Computed values

| Compound | Space group | Functional | Remark | Total magnetic moment per formula unit [μB] |
|---|---|---|---|---|
| thallium palladium chloride TlPdCl3 | Pm-3m, cubic | r2SCAN+rVV10 | - | 0.00 |
| L21 FeCo2In | - | DFT-PBE | - | 5.17 |
| Zr2Mn3Ge4 | Fmmm | r2SCAN-L | another spin order may be lower | 5.30 |
| Ba2Mg(CO3)2(C2O4) | P-1 | PBE0 | - | 0.00 |